Calculated properties

Cs₂AgSbI₆ [P4/mmm] | PET-OMAD-S (machine-learned potential) | unit cell volume (10 atoms): 421.2 Å³ | volume per atom: 42.12 Å³
Be₂PH [I4̄2d] | DFT (r2SCAN) | unit cell volume (Z = 4): 165.0 Å³ | volume per atom: 10.31 Å³
alpha-CsPbI₃ [Pm3̄m] | DFT-PBE | unit cell volume (Z = 1): 262.8 Å³
Mg₄AuSn [I422] | SCAN | unit cell volume: 257.6 Å³ | number of atoms in the cell: 12
Sr₆SnPbNF [F4̄3m] | DFT (r2SCAN) | unit cell volume (Z = 4): 1145 Å³ | volume per atom: 28.62 Å³
CsIrO₂ [P3̄m1] | DFT (r2SCAN) | unit cell volume: 62.22 Å³ | number of formula units Z: 1
Mg₂NiF₆ [P4₂/mnm] | r²SCAN+U | unit cell volume: 197.1 Å³ | number of atoms in the cell: 18 | volume per atom: 10.95 Å³
KCa4(BO3)3 [Ama2] | DFT-PBEsol | unit cell volume: 782.0 Å³ | number of formula units Z: 4 | volume per atom: 11.50 Å³
GeSe₂ [Ibam] | r²SCAN+D3(BJ) | unit cell volume: 349.2 Å³ | number of formula units Z: 4
ScBN2 [P3m1] | DFT (r2SCAN) | unit cell volume: 40.97 Å³ | number of atoms in the cell: 4 | volume per atom: 10.24 Å³
GaSe [C2/m] | r²SCAN+D3(BJ) (remark: doubtful) | unit cell volume (8 atoms): 201.0 Å³
Sm₂ZnAl [Cmmm] | PET-OMat-S (machine-learned potential) | unit cell volume: 196.4 Å³ | number of formula units Z: 2
half-Heusler TaCoSn | DFT (r2SCAN) | unit cell volume: 207.4 Å³ | number of atoms in the cell: 12
PdCu₂H₂ [P3̄m1] | DFT (r2SCAN) | unit cell volume: 45.75 Å³ | number of atoms in the cell: 5
BSb [P4₂/mnm] | DFT (r2SCAN) | unit cell volume (Z = 4): 153.2 Å³
Mg₅Zn₃ [Amm2] | DFT-PBEsol | unit cell volume: 294.2 Å³ | number of formula units Z: 2
ZrCl3Br [Pmn21] | r²SCAN+D3(BJ) | unit cell volume (Z = 2): 330.9 Å³
WMoS₂Te₂ [Cm] | rev-vdW-DF2 | unit cell volume: 266.3 Å³ | number of formula units Z: 2
BaCaSn2O6 [I-42m] | rigid-ion Morse (force field) | unit cell volume: 266.9 Å³ | number of formula units Z: 2 | volume per atom: 13.35 Å³
Si2B2O7 [Cm] | DFT (r2SCAN) | unit cell volume (154 atoms): 3511 Å³
MgSnN₂ [R3m] | PBE+D3(BJ) | unit cell volume (hexagonal axes, Z = 3): 169.6 Å³
TiNb₂Mo₃ [Cmmm] | r²SCAN+D3(BJ)+SOC | unit cell volume (Z = 2): 193.6 Å³
Heusler Ru2MnSi [Fm-3m] | DFT (r2SCAN) | unit cell volume: 204.3 Å³ | number of atoms in the cell: 16
Pt₃In₂Cu [P3̄m1] | DFT-PBEsol | unit cell volume (6 atoms): 98.28 Å³ | volume per atom: 16.38 Å³